First-principles data

r2SCAN predicts that tetragonal La$_2$MgZn intermetallic [P4/mmm] has a bare Drude plasma energy of 3.45 eV, a smallest principal Drude plasma energy ħω_p of 3.21 eV, a lowest volume plasmon energy E$_p$ of 4.90 eV, an energy width of the transparent range above the plasmon of 0.00 eV, a Q$_{LSP}$ (−ε′/ε″) at 633 nm of 0.31 and a solar absorptance of an opaque sample of 38 %.

r2SCAN gives tetragonal Li$_2$AuSn$_2$ intermetallic [I4$_1$/amd] a bare Drude plasma energy of 4.72 eV, a smallest principal Drude plasma energy ħω_p of 4.14 eV, a lowest volume plasmon energy E$_p$ of 12.26 eV, a solar absorptance of an opaque sample of 45 %, a luminous transmittance of a 10 nm thick film of 45 % and a bandwidth of hyperbolic dispersion of 0.00 eV.

r2SCAN gives tetragonal CaAg$_2$Zn$_2$ intermetallic [I4/mmm] a bare Drude plasma energy of 6.58 eV, a smallest principal Drude plasma energy ħω_p of 6.46 eV, a lowest volume plasmon energy E$_p$ of 8.59 eV, a Q$_{LSP}$ (−ε′/ε″) at 633 nm of 2.1, a solar absorptance of an opaque sample of 16 % and a luminous transmittance of a 10 nm thick film of 40 %.

r2SCAN gives orthorhombic strontium platinum germanide Sr$_4$Pt$_3$Ge [Pmm2] a bare Drude plasma energy of 2.84 eV, a smallest principal Drude plasma energy ħω_p of 1.38 eV, a lowest volume plasmon energy E$_p$ of 7.24 eV, a solar absorptance of an opaque sample of 55 %, a luminous transmittance of a 10 nm thick film of 40 % and a bandwidth of hyperbolic dispersion of 0.11 eV.